First-principles data

- calcium tin selenide (CaSn$_{3}$Se$_{4}$) [Pm]: r²SCAN+rVV10 unit cell volume 215.0 Å³, number of formula units Z 1
- α-aluminium: SevenNet-l3i5 (machine-learned potential) unit cell volume 65.87 Å³, number of atoms in the cell 4